{"compound": "monoclinic zirconium molybdate (ZrMo2O8)", "space_group": "C2/m, no. 12", "system": "oxygen-site vacancy (V_O), Wyck. 4i, x/a = 0.16, y/b = 0, z/c = 0.28", "method": "DD-RSH-CAM", "remark": "further charges may be stable", "emission width at 300 K (hole capture at charge +1) [eV]": 0.86}
{"compound": "tetragonal magnesium fluoride", "system": "fluorine-site vacancy (V_F)", "method": "r2SCAN with HSE06 band edges", "emission width at 300 K (hole capture at charge 0) [eV]": 0.89}
{"compound": "gamma-Ca2SiO4", "space_group": "Pnma", "system": "Al on Si's site", "method": "r2SCAN with HSE06 band edges", "remark": "further charges may be stable", "emission width at 300 K (electron capture at charge 0) [eV]": 0.73}
{"compound": "monoclinic SrSnV2O8", "space_group": "C2/c, no. 15", "system": "tin-site vacancy (v_Sn)", "method": "r2SCAN with HSE06 band edges", "remark": "further charges may be stable", "emission width at 300 K (hole capture at charge -2) [eV]": 0.66}